Computed values

| Formula | Space group | Case | Functional | Remark | Result |
|---|---|---|---|---|---|
| Ba4PtSi3 | Pmm2 | - | r2SCAN | - | elastic constant (C44) 17.1 GPa; elastic constant (C55) 8.1 GPa; elastic constant (C66) 19.0 GPa |
| VCu3 | Fm-3m | - | RPA@r²SCAN | - | energy of formation 0.1 eV per atom |
| ZrTc2 | P63/mmc | - | r2SCAN | - | phonon energy below which half of the resistivity at 77 K lies 13 meV |
| Hg4TeS3 | Pmn21, no. 31 | H at an interstitial site (H_i) | r²SCAN, against HSE06's band edges | - | formation energy of interstitial H⁺ at the valence-band top 0.21 eV |
| Ga3PTe3 | Cm, no. 8 | - | r²SCAN+rVV10 | - | energy above hull 43 meV/atom; cohesive energy 3.26 eV/atom; density 5.40 g/cm³; formation energy with spin-orbit coupling -0.372 eV/atom |
| intermetallic FeCoAl3 | P4mm, no. 99 | - | r2SCAN | - | largest atomic moment 0.81 μB; magnetisation 0.01 T; size of the spin polarisation at Fermi level 7 %; lead of parallel spins over the best other order -696 meV per magnetic atom |
| barium zinc bismuth phosphide (Ba2ZnBiP) | P21/m, no. 11 | electrons in the conduction band | HSE06 with spin–orbit coupling | - | highest power factor over relaxation time (300 K) 17 ×10¹⁰ W/(m K² s); highest power factor over relaxation time (600 K) 37 ×10¹⁰ W/(m K² s); highest power factor over relaxation time (900 K) 52 ×10¹⁰ W/(m K² s) |
| (001)-oriented intermetallic NbV2Ga2 surface | C2/m, no. 12 | 4.8 Å thick layer | PBEsol | - | net moment 0.7 μB per atom |
| ScAuIn5 | P4/mmm | -3% uniaxial strain along [001] | r2SCAN | - | density of states within about 0.2 eV of the Fermi level 0.424 states/eV per atom; energy relative to the unstrained cell 4.751 meV/atom; uniaxial stress, positive in tension -2.230 GPa |
| thallium scandium indium telluride (Tl3Sc2InTe6) | C2/m, no. 12 | - | r²SCAN+rVV10 | - | mean Bader charge (Tl) 0.48 e; mean Bader charge (Sc) 1.70 e; mean Bader charge (In) 0.94 e; mean Bader charge (Te) -0.96 e |
| Nb6MoRh | Pm-3 | - | r2SCAN | - | volume 17 Å³ per atom |
| Zr3SiO8 | I-42m | - | r2SCAN | - | density 5.53 g/cm³; energy above competing phases 47 meV/atom; cohesive energy 7.22 eV/atom |
| platinum palladium germanide (PtPdGe2) | Pmn21, no. 31 | - | PBEsol+DMFT | - | largest lasting moment of a d shell in the paramagnet 0.017 μB; largest instantaneous moment of a d shell 0.776 μB; mass enhancement of the quasiparticles 1.009 |
| Mn(OH)Cl | Pnma, no. 62 | - | r²SCAN+U+rVV10 | - | electron mass (along b) 0.39 m_e; electron mass (along a) 0.39 m_e; electron mass (along c) 0.40 m_e |
| NdCuSn3 | I4mm | - | LDA+U | not the ground state; doubtful: the cell isn't fully relaxed | net moment 0.8 μB per atom |
| zinc gallium oxide (Zn11Ga2O14) | P2/m, no. 10 | without spin polarization | r²SCAN+U | - | volume 12 Å³ per atom |